Simulation summary

According to r²SCAN, alumina in P4/m, no. 83 has an ε_elec from r2SCAN of 2.62. In experiments on Al2O3 (phase not stated), the electronic permittivity is 3.1.

At the r²SCAN level, F2MoNaO4Sb in P-42_1m, no. 113 shows an ε_elec from r2SCAN of 3.93.

At the r²SCAN level, lanthanum oxyselenide in I4/mmm, no. 139 shows an ε_elec from r2SCAN of 5.57.

According to r²SCAN, GaSiTe in R-3m has an ε_elec from r2SCAN of 8.84.

At the r²SCAN level, Ge3PbSe4 in Pm, no. 6 shows an ε_elec from r2SCAN of 13.57.